DFT results

When SrCaRu2O6 in I-42m is calculated with PBEsol (remark: another spin order may be lower), the net magnetic moment is 3.14 μB per formula unit.
We ran r²SCAN+rVV10 on rhombohedral BaTeCl6 in R-3 and found that its net moment is 0.00 μB/formula unit.
We ran r²SCAN on cubic PbMg2O4 in Fd-3m and found that its magnetic moment per formula unit is 0.00 μB.
When tetragonal SrRh2Bi2 in I4/mmm is calculated with r²SCAN (remark: the magnetic order is undecided), the net moment per formula unit is 0.93 μB.
When tetragonal ScCo2Sn3 in P-4m2 is calculated with r²SCAN, the total spin moment is 0.00 μB/formula unit.
We ran r²SCAN+U on monoclinic BaCuPdF6 in C2 and found that its net moment m per formula unit is 1.00 Bohr magnetons.
We ran r²SCAN+U+rVV10 on FrTlMnCl4 in P21/m and found that its total magnetic moment per formula unit is 0.00 μB.
When orthorhombic La5Zn2O2 in Ima2 is calculated with r²SCAN+rVV10, the magnetic moment is 0.00 μB per formula unit.
When orthorhombic Ra3Ga2N4 in Pnna is calculated with r²SCAN, the magnetic moment is 0.00 μB per formula unit.
When Ta5Ge2As in I4/mcm is calculated with r²SCAN+rVV10, the total magnetic moment is 0.00 μB/formula unit.
We ran r²SCANh on BiNi2O6 in P-31m and found that its magnetic moment is 0.00 μB/formula unit.
We ran r²SCAN0 on hexagonal EuAuSb in P63/mmc and found that its total spin moment is 6.98 μB/formula unit.